r2SCAN meta-GGA predicts that LaP<sub>2</sub> (Cc) has an upper bound on the polarization switching barrier of 235 meV atom⁻¹, a potential-well depth of the polar phase (upper limit) of 235 meV atom⁻¹ and an energy difference ΔE (non-polar reference minus polar structure) of 235 meV atom⁻¹.
rVV10 predicts that ordered In<sub>0.5</sub>Al<sub>0.5</sub>Cl<sub>3</sub> (C2) (+1% biaxial strain in the (001) plane) has a strain energy per atom of 1.067 meV atom⁻¹ and a mean biaxial stress (tension positive) of 0.682 GPa.
r2SCAN meta-GGA gives ZnSbF7 (Imma) a mean Bader effective charge Q<sub>B</sub> of Zn of 1.56 e, a mean Bader effective charge Q<sub>B</sub> of Sb of 3.40 e and a mean Bader effective charge Q<sub>B</sub> of F of -0.71 e.
r²SCAN+rVV10 predicts that CsAuPSeS<sub>2</sub> (C2/m) (at 300 K) has a lattice thermal conductivity along the a axis within a single 100 nm grain of 0.76 W/(m K), a b-axis κ<sub>ph</sub> within one 100 nm crystallite of 0.70 W/(m K) and a lattice thermal conductivity κ<sub>L</sub> of an individual 100 nm crystallite along the c axis of 1.4 W/(m K).
r2SCAN meta-GGA predicts that NaCr<sub>2</sub>AmO<sub>8</sub> (I-4m2) has a bulk modulus B<sub>0</sub> of 75 GPa.
GGA-PBEsol gives Cu<sub>2</sub>HgSnSTe<sub>3</sub> (Cm) an elastic Debye temperature θ<sub>D</sub> of 195.0 K.
r²SCAN+rVV10 with HSE06 band edges gives Cu(001) on Hf-ended SrHfO3(010) (orthorhombic perovskite structure) a Schottky barrier Φ<sub>n</sub> of 2.39 eV.
r2SCAN meta-GGA predicts that YSnSi (Cmcm) has a colour parameter L* of 77, an a* of -1, a colour coordinate b* of 3 and a chroma in the CIE L*a*b* colour space of 4.
PBEsol+D3(BJ) gives MgCdHg<sub>2</sub>S<sub>4</sub> (Pm) a V/N of 23.6 Å3/atom.
GGA-PBEsol predicts that the MoZnInF<sub>6</sub>(11-20) surface (P312) (8.2 Å film) has a surface electron affinity χ of 3.68 eV.
r²SCAN+rVV10 predicts that Y<sub>3</sub>Ag<sub>4</sub>ScS<sub>8</sub> (R-3m) has an electron effective mass m* of 1.50 m0.
r2SCAN meta-GGA gives CoIrF6 (R-3, no. 148) (under 3 GPa pressure) a frequency of the lowest Γ-point optical mode (negative values denote imaginary frequencies) of -508.4 cm-1.
HSE06 hybrid DFT gives a P atom occupying an O lattice site (site 3 of 3) in Hf<sub>3</sub>VO<sub>8</sub> (C2/m) (1 in 32) a calculated largest gap near E<sub>F</sub> of 1.536 eV, a calculated E<sub>gap</sub> (HOMO-LUMO) of 1.536 eV, a net μ<sub>spin</sub> per cell of 3 μ_B and a largest single-site spin moment (m<sub>max</sub>) of 0.863 μ_B.
r2SCAN meta-GGA gives Ta<sub>14</sub>V (P4<sub>2</sub>/mnm) a vanadium electric field gradient (V<sub>zz</sub>) of 1.51 ×10²¹ V/m², an asymmetry parameter of the electric field gradient at V of 0.80, a magnitude of C<sub>Q</sub>(V) of 1.89 MHz and a highest NQR transition frequency for V of 0.378 MHz.
HSE06 hybrid DFT gives Li3MnSiO4(CO3) (P21/m) a largest unsigned sphere-projected magnetic moment among manganese sites of 3.31 μ_B.
HSE06 hybrid DFT predicts that ordered Sn<sub>0.5</sub>Si<sub>0.5</sub>O<sub>2</sub> (I-4) (-3.6% uniaxial strain along [100]) has a unit-cell edge length c of 7.976 angstrom, a density of 3.265 g/cm3, an average nearest-neighbor distance ⟨d<sub>NN</sub>⟩ of 1.671 angstrom, a minimum first-shell distance around O of 1.620 angstrom, a distance from oxygen to the furthest atom in its first coordination sphere of 1.622 angstrom and a ⟨ε<sub>⊥</sub>⟩ of 0.271 %.
r2SCAN meta-GGA predicts that VSnSb (Fmmm) has an average QTAIM atomic volume of V of 12.7 Å³, an average QTAIM atomic volume of Sn of 23.9 Å³ and an average QTAIM atomic volume of Sb of 25.7 Å³.
r²SCAN+SOC predicts that free holes in La<sub>2</sub>GaN<sub>3</sub> (C2/c) has a maximum power factor divided by relaxation time at 300 K of 12 ×10¹⁰ W/(m K² s), a maximum power factor divided by relaxation time at 600 K of 24 ×10¹⁰ W/(m K² s) and a maximum power factor divided by relaxation time at 900 K of 30 ×10¹⁰ W/(m K² s).
r2SCAN meta-GGA gives simmonsite (Na<sub>2</sub>LiAlF<sub>6</sub>) an average vibrational frequency of the sodium atoms of 184 cm-1, an average vibrational frequency of the lithium atoms of 349 cm-1, an average vibrational frequency of the aluminum atoms of 472 cm-1 and an average vibrational frequency of the fluorine atoms of 311 cm-1.
r2SCAN meta-GGA predicts that SrNiZnGa (R3m) has an unscreened plasma energy of the conduction electrons of 5.03 eV, a minimum unscreened plasma energy over polarizations of 2.63 eV, an energy of the lowest-lying plasmon of 11.71 eV, a LSPR quality factor −ε′/ε″ (λ = 633 nm) of 0.45, a solar absorptance α<sub>s</sub> (opaque) of 40 % and a luminous transmittance T<sub>lum</sub> for a 10 nm thin film of 44 %.
r²SCAN+rVV10 gives Nb<sub>3</sub>SiTe<sub>6</sub> (Pnma) a silicon electric field gradient (V<sub>zz</sub>) of -6.81 ×10²¹ V/m² and an asymmetry parameter of the electric field gradient at Si of 0.58.
r²SCAN+rVV10 gives C<sub>12</sub>H<sub>12</sub>CoO<sub>6</sub> (P2<sub>1</sub>/c) a total magnetic moment per atom of 0.10 μ_B/atom.
r2SCAN meta-GGA predicts that Y<sub>3</sub>P<sub>2</sub> (Pnma) has an Y–P nearest-neighbor distance of 2.78 angstrom.
r²SCAN with HSE06's shift predicts that amorphous Ge44Se32Te24 (remark: a learned potential made the glass; this method failed a lab check: Tauc gap, between like materials) has a calculated Tauc optical gap of 0.733 eV.